First-principles data

formula	symmetry	method	remark	result
ZnHgSe₂	I-42d, No. 122	PET-OMat-S (machine-learned potential)	-	unit cell volume (16 atoms) 431.0 Å³; volume per atom 26.94 Å³
Mn₂CSb	P6₃/mmc, No. 194	mBEEF	-	unit cell volume (8 atoms) 106.2 Å³
SnCoH₆	R-3, No. 148	N12	-	unit cell volume (hexagonal axes, 24 atoms) 183.5 Å³
ScCl3	R-3	vdW-DF-cx	-	unit cell volume (hexagonal axes) 627.1 Å³; number of atoms in the cell 24
CrTi3C2N2	P3m1	r²SCAN+rVV10	-	unit cell volume 77.04 Å³; number of atoms in the cell 8
La5InSe4	I4/m	r²SCAN+rVV10	-	unit cell volume (Z = 2) 591.4 Å³; volume per atom 29.57 Å³
Hf₂GeSiO₈	Cmm2, No. 35	SevenNet-l3i5 (machine-learned potential)	-	unit cell volume 257.4 Å³; number of formula units Z 2
KH₂I	Pmmn, No. 59	BEEF-vdW	doubtful: it relaxed to a cell whose proportions differ from the given one's by over 8%	unit cell volume 257.2 Å³; number of formula units Z 2